Computed values

TmH₃ in #194 by SevenNet-l3i5 (machine-learned potential) -> formation energy -0.58 eV/atom